Calculated properties

When Ga$_2$Al$_3$O$_8$ in C2/m, No. 12 (uniaxially strained by -1% along [100]) is calculated with r2SCAN, the longest Al bond length in the first coordination shell is 1.955 Å and the average Poisson strain is 0.317 %.